Calculated properties

[HSE06] CaGe2O5 (P-1), +1% biaxial strain in the (010) plane: maximum first-shell Ca–neighbour separation r_max = 3.070 angstrom, ε_⊥ (normal to the (010) plane) = -0.549 %